DFT results

[r²SCAN+U] dittmarite-type KNiPO4·H2O: Ni NQCC (absolute value) = 4.79 MHz, highest nuclear quadrupole resonance frequency of nickel = 2.40 MHz, V_zz at the H nucleus = 3.59 ×10²¹ V/m², quadrupole asymmetry parameter for hydrogen = 0.06, H NQCC (absolute value) = 0.248 MHz, highest nuclear quadrupole resonance frequency of hydrogen = 0.190 MHz
[r²SCAN+rVV10] C12H28BrN [I-4, No. 82]: Br NQCC (absolute value) = 1.52 MHz, highest nuclear quadrupole resonance frequency of bromine = 0.760 MHz
[DFT-r2SCAN] LiTiSn(PO4)3 [R3c, No. 161]: Ti NQCC (absolute value) = 2.54 MHz, highest nuclear quadrupole resonance frequency of titanium = 0.544 MHz, V_zz at the Sn nucleus = 1.11 ×10²¹ V/m², quadrupole asymmetry parameter for tin = 0.00, V_zz at the P nucleus = 1.09 ×10²¹ V/m², quadrupole asymmetry parameter for phosphorus = 0.41
[r²SCAN+rVV10] Au3In2Bi2 [C2/m]: Bi NQCC (absolute value) = 175 MHz, highest nuclear quadrupole resonance frequency of bismuth = 29.2 MHz
[DFT-r2SCAN] RbLaTiO4 [P4/nmm]: La NQCC (absolute value) = 77.9 MHz, highest nuclear quadrupole resonance frequency of lanthanum = 16.7 MHz, V_zz at the Ti nucleus = 0.193 ×10²¹ V/m², quadrupole asymmetry parameter for titanium = 0.00, Ti NQCC (absolute value) = 1.15 MHz, highest nuclear quadrupole resonance frequency of titanium = 0.247 MHz
[DFT-r2SCAN] La2Pd3CuGa4 [P-4m2, No. 115]: Cu NQCC (absolute value) = 7.57 MHz, highest nuclear quadrupole resonance frequency of copper = 3.79 MHz
[DFT-r2SCAN] HfNb(PO4)3 [R3c, No. 161]: Nb NQCC (absolute value) = 3.58 MHz, highest nuclear quadrupole resonance frequency of niobium = 0.596 MHz, V_zz at the P nucleus = -2.22 ×10²¹ V/m², quadrupole asymmetry parameter for phosphorus = 0.43
[r²SCAN+rVV10] C16H26NiO2S4 [P-1]: O NQCC (absolute value) = 8.97 MHz, highest nuclear quadrupole resonance frequency of oxygen = 2.65 MHz
[r²SCAN+rVV10] Rb2KAu3As2 [R-3m]: K NQCC (absolute value) = 1.78 MHz, highest nuclear quadrupole resonance frequency of potassium = 0.890 MHz, quadrupole asymmetry parameter for arsenic = 0.00
[DFT-r2SCAN] NaLi2RuH5 [Immm, No. 71]: Li NQCC (absolute value) = 0.072 MHz, highest nuclear quadrupole resonance frequency of lithium = 0.036 MHz, V_zz at the Ru nucleus = 14.2 ×10²¹ V/m², quadrupole asymmetry parameter for ruthenium = 0.48, Ru NQCC (absolute value) = 158 MHz, highest nuclear quadrupole resonance frequency of ruthenium = 45.5 MHz
[DFT-r2SCAN] DyCr2Ge2 [I4/mmm, No. 139]: Ge NQCC (absolute value) = 36.0 MHz, highest nuclear quadrupole resonance frequency of germanium = 6.01 MHz